First-principles data

compound	space group	case	theory	remark	result
BaSrPt	F-43m	Au substituting for Pt, 1 in 8	HSE	-	computed electronic gap between occupied and empty levels 0.000 eV
Ge3 O8 Ti1	#10	neutral germanium vacancy (VGe) (site 1 of 2), periodic cell with 48 atoms	HISS	-	computed electronic gap between occupied and empty levels 0.025 eV; maximum local spin moment 0.833 Bohr magnetons
Ag1 F1 Sr1 Te1	#129	bismuth on the tellurium site (BiTe), substitution level 1/8	RS-DDH	-	computed electronic gap between occupied and empty levels 0.000 eV; maximum local spin moment 0.278 Bohr magnetons
titanium nickel silicide (Ti$_{3}$Ni$_{4}$Si$_{4}$)	#12	neutral titanium on the nickel site (TiNi), periodic cell with 33 atoms	TM	-	computed electronic gap between occupied and empty levels 0.000 eV
manganese sulfide (MnS)	#36	nitrogen on the sulfur site (NS), substitution level 1/16	DFT-LDA	-	computed electronic gap between occupied and empty levels 0.000 eV
Ga7 In1 Se7 Te1	#156	neutral gallium vacancy (VGa) (site 2 of 7), periodic cell with 48 atoms	DFT-LDA	doubtful: the moment doesn't fit the electron count, so bands are partly filled on this k-mesh	computed electronic gap between occupied and empty levels 0.000 eV
α′-gallium(III) sulfide	#9	tellurium on the gallium site (TeGa) (site 1 of 2), substitution level 1/24	BEEF-vdW	-	computed electronic gap between occupied and empty levels 0.297 eV
Cd3 S1 Se5 Zn3	#156	neutral selenium vacancy (VSe) (site 3 of 5), periodic cell with 36 atoms	HSE	-	computed electronic gap between occupied and empty levels 1.807 eV